Within PBEsol, GdTaS4 (C2/c) is found to have a unit-cell volume (Z = 4) of 508.0 Å³.